According to r²SCAN+rVV10, GeSi4C5 (space group P21) has a magnetic moment per atom of 0.00 μ_B/atom. According to HSE12s, NbMnRuIr (space group F-43m) (+1% biaxial strain in the (111) plane) has a magnetic moment per atom of 1.24 μ_B/atom.